DFT results

| Formula | Symmetry | System | Theory | Remark | Result | measured |
|---|---|---|---|---|---|---|
| C14H8ClNO2 | P212121 | at 4.5 GPa | HSE06+D3(BJ) | doubtful: the cell isn't fully relaxed | computed band gap 2.60 eV | - |
| GaCoLaN | P4/nmm | - | r²SCAN | - | mean Bader charge (La) 1.75 e; mean Bader charge (Co) -0.27 e; mean Bader charge (Ga) 0.09 e; mean Bader charge (N) -1.57 e | - |
| AuAgKFrTe2 | P-3m1 | superlattice, 2/2 stacking | r²SCAN | - | shear modulus (Hill average) 15.74 GPa; Young's modulus (Hill average) 39.85 GPa; elastic constant C11 72.62 GPa; elastic constant C12 33.30 GPa; elastic constant C13 11.63 GPa; elastic constant C33 30.73 GPa | - |
| Pt2HfO6(10-11) surface | P-31m | film 12.5 angstroms in thickness | SevenNet-0 (machine-learned potential) | - | surface energy 0.89 J/m² | - |
| NiSi on Si(001), with segregated Li | - | - | r2SCAN with HSE06 band edges | this method failed its lab check | electron barrier 0.46 eV; hole barrier 0.66 eV | - |
| B3 beryllium telluride (110)/monoclinic Bi2In4S9(001) | - | - | r2SCAN+rVV10 | - | work of separation 0.87 J/m²; shortest distance across 2.04 Å; interface dipole 0.20 eV | - |
| TiFe2Ni | P4/mmm | - | r²SCAN | - | states at the Fermi level 0.81 per eV per atom | - |
| ZrSi2Ge | I4/mmm | - | r²SCAN | - | resistivity times mean free path, ρλ (in the basal plane) 8.647 10⁻¹⁶ Ω m²; resistivity times mean free path, ρλ (along c) 9.792 10⁻¹⁶ Ω m² | - |
| Heusler Co2MnSb | Fm-3m | - | r²SCAN | - | shear modulus 89 GPa; Young's modulus 230 GPa | - |
| Co3MnY2 | P6_3/mmc | - | r²SCAN | - | permittivity at 633 nm (ε1) -4.0; permittivity at 633 nm (ε2) 21 | - |
| lithium niobate-type magnesium titanate | - | Mn_{Ti}, x_Mn = 25% | r²SCAN | - | net spin moment of the cell 3 μB; largest spin moment on one atom 2.574 μB | - |
| silver indium selenide | P3m1 | - | HSE06 | - | computed least direct gap 1.11 eV | AgInSe2 (I-42d): band gap 1.18 eV |
| cesium platinide | P6_3/mmc | - | r²SCAN | - | volume 38.0 Å³ per atom | - |
| RhZnSr2O6 | Fm-3m | - | r²SCAN | - | electrons per atom (filled shells, Zn 3d) 9.9; band centre from the valence band top (filled shells, Zn 3d) -4.64 eV; electrons per atom (filled shells, Rh 4d) 6.4; band centre from the valence band top (filled shells, Rh 4d) -5.00 eV; electrons per atom (filled shells, O 2p) 5.1; band centre from the valence band top (filled shells, O 2p) -2.37 eV | - |
| Na2Ba4C12H7 | P-6m2 | - | r2SCAN+rVV10 | - | volume 13.8 Å³ per atom | - |
| BaMgAu | P-6m2 | K substituting for Ba, 1 in 8 | PBEsol | - | density of states within about 0.4 eV of the Fermi level 0.687 states/eV per atom | - |
| AgPd4W | Pmmm | - | r²SCAN | - | resistivity times mean free path along worst axis 19.4 ×10⁻¹⁶ Ω m² | - |
| Y2B2O4SeS | Cm | - | G0W0+BSE | - | binding energy of the lowest direct exciton 0.798 eV; energy of the lowest bright exciton 4.232 eV; refractive index at 589 nm with excitons 2.011 | - |
| Al4Ga3PtSr2 | P-4m2 | - | r²SCAN | - | reflectance (450 nm) 57 %; reflectance (550 nm) 56 %; reflectance (633 nm) 53 %; reflectance (650 nm) 52 % | - |
| VNbN2 | P3m1 | - | PET-MAD-S 1.6 (machine-learned potential) | - | bulk modulus 225 GPa | - |
| Sr3Al2O6 | R32 | - | r²SCAN | - | bulk modulus 78 GPa | - |
| K2UTeO7 | P21/c | - | r²SCAN | - | hole mass (at 11° from the normal to the ab plane) 4.2 m_e; hole mass (along b) 9.0 m_e; hole mass (at 11° from a) 16 m_e | - |
| tetragonal silicon disulfide | - | Au_{Si}, on 1 of 8 sublattice sites | r2SCAN+rVV10 | - | net spin moment of the cell 1 μB; largest spin moment on one atom 0.134 μB | - |
| AgMg2InSe4 | I-42m | Zn on In's site, in the growth that favours it most | r2SCAN+rVV10 with HSE06 band edges | - | formation energy with Fermi level in mid gap 0.56 eV | - |
| ZnHg2Mg3Gd3 | P-62m | - | r²SCAN | - | quadrupole coupling size (Mg) 2.22 MHz; highest NQR line (Mg) 0.616 MHz; field gradient Vzz (Zn) 1.79 ×10²¹ V/m²; field gradient's asymmetry (Zn) 0.52; quadrupole coupling size (Zn) 5.28 MHz; highest NQR line (Zn) 1.51 MHz | - |
| Ga2Nb2Hf | P4/mbm | - | r²SCAN | - | elastic constant (C11) 307 GPa; elastic constant (C12) 74.0 GPa; elastic constant (C13) 107 GPa; elastic constant (C33) 256 GPa; elastic constant (C44) 125 GPa; elastic constant (C66) 100 GPa | - |
| Al2Ti6N | P-3m1 | - | r²SCAN | - | field gradient Vzz (Ti) -4.90 ×10²¹ V/m²; field gradient's asymmetry (Ti) 0.60; quadrupole coupling size (Ti) 29.2 MHz; highest NQR line (Ti) 6.03 MHz; field gradient Vzz (Al) -0.26 ×10²¹ V/m²; field gradient's asymmetry (Al) 0.00 | - |
| LaCuGa2Al4 | P4/mmm | - | PBEsol | - | lowest optical phonon at the zone centre (negative if imaginary) 81.99 cm⁻¹; resistivity from phonons at 300 K (in the basal plane) 18.70 μΩ cm; resistivity from phonons at 300 K (along c) 27.50 μΩ cm; electron-phonon coupling constant λ 0.286; electrons' mean free path at 300 K 11.46 nm | - |
| FeIr5Al4 | P4/mmm | - | r²SCAN | - | formation energy -0.87 eV per atom | - |
| LaP7 | P2_1/c | Sn_{P} | r2SCAN, against HSE06's band edges | - | defect's donor level, below the conduction-band bottom 1.17 eV; defect's acceptor level, above the valence-band top 0.53 eV; defect's deepest level, from the nearer band edge 0.53 eV; peak of the defect's emission 0.76 eV; defect's classical barrier to capture 0.99 eV | - |
| Hf2MoIr | P4/mmm | - | r²SCAN | - | absorption of a small sphere in water (400 to 700 nm) 11 μm²/μm³; absorption of a small sphere in water (700 to 1350 nm) 5.4 μm²/μm³ | - |
| Ga4VO8 | C2/m | - | r2SCAN+U | - | shear modulus 80.9 GPa; Young's modulus 210 GPa; Poisson ratio 0.30; density 5.31 g/cm³; hydrostatic bulk modulus 166 GPa; universal anisotropy index 0.67 | - |